First-principles data

MACE-MPA-0 (machine-learned potential) run on BaSnO2S (P4/mmm) finished: cell volume V (5 atoms) = 92.78 Å³
DFT (LDA) run on Ga2SbAs (Cm) finished: cell volume V = 603.7 Å³, number of atoms in the cell = 24
PET-OMat-S (machine-learned potential) run on monoclinic MnFeSi2 (P21) finished: cell volume V (Z = 2) = 89.58 Å³
DFT-PBEsol run on hexagonal Sc3GeN2 (P63/mmc) finished: cell volume V (Z = 2) = 164.7 Å³
DFT-r2SCAN run on Ta2Nb3Mo2 (I4/mmm) finished: cell volume V (Z = 2) = 241.1 Å³
DFT-r2SCAN run on hexagonal TiCrC2 (P63/mmc) finished: cell volume V = 72.40 Å³, number of formula units Z = 2
DFT-r2SCAN run on tetragonal Li2MgSiS4 (I-42m) finished: cell volume V = 319.5 Å³, number of formula units Z = 2
r²SCAN+U run on triclinic MnCrVO6 (P-1) finished: cell volume V = 203.4 Å³, number of atoms in the cell = 18
DFT-r2SCAN run on cubic quicksilver (Hg) (P4132) finished: cell volume V (20 atoms) = 566.8 Å³
r²SCAN+rVV10 run on rock-salt yttrium monoantimonide finished: cell volume V = 236.4 Å³, number of formula units Z = 4
PET-MAD-S 1.6 (machine-learned potential) run on orthorhombic Au2CaSiS4 (Pmn21) finished: cell volume V (Z = 2) = 372.9 Å³, volume per atom = 23.31 Å³
DFT-PBEsol run on rhombohedral Co5Pd (R32) finished: cell volume V (hexagonal axes) = 200.6 Å³, number of atoms in the cell = 18